According to r2SCAN+rVV10, ZnInGaTe2Se2 (P1) has an electrons per atom (filled shells, Zn 3d) of 10, a band centre from the valence band top (filled shells, Zn 3d) of -6.68 eV, an electrons per atom (filled shells, In 5s) of 1.1, a band centre from the valence band top (filled shells, In 5s) of -5.93 eV, an electrons per atom (filled shells, In 5p) of 1.7 and an electrons per atom (filled shells, Ga 4s) of 1.1.